{"compound": "ZrAg5O3", "space_group": "P31m", "method": "AM05", "lowest optical-branch frequency at the BZ center (negative for an imaginary mode) [1/cm]": 56.74}
{"compound": "sulfur", "space_group": "P3221", "method": "PET-OMat-S+D3(BJ) (machine-learned potential)", "remark": "doubtful: it relaxed to a cell whose proportions differ from the given one's by over 8%", "lowest optical-branch frequency at the BZ center (negative for an imaginary mode) [1/cm]": 35.59}
{"compound": "GaZr3", "space_group": "P63/mmc", "method": "DFT (PBEsol)", "lowest optical-branch frequency at the BZ center (negative for an imaginary mode) [1/cm]": 78.21}
{"compound": "Sn8AuAg", "space_group": "C222", "method": "PET-OMat-S (machine-learned potential)", "lowest optical-branch frequency at the BZ center (negative for an imaginary mode) [1/cm]": 20.71}
{"compound": "Ag2SiS3", "space_group": "Cmc21", "method": "MACE-MPA-0 (machine-learned potential)", "lowest optical-branch frequency at the BZ center (negative for an imaginary mode) [1/cm]": 22.57}
{"compound": "PdNb5", "space_group": "Cmmm", "method": "r2SCAN meta-GGA", "lowest optical-branch frequency at the BZ center (negative for an imaginary mode) [1/cm]": 107.1}
{"compound": "Li4Cl3Br", "space_group": "Pm-3m", "method": "DFT (PBEsol)", "lowest optical-branch frequency at the BZ center (negative for an imaginary mode) [1/cm]": 94.76}
{"compound": "Cu3NaO2", "space_group": "P2", "method": "r2SCAN meta-GGA", "lowest optical-branch frequency at the BZ center (negative for an imaginary mode) [1/cm]": 35.89}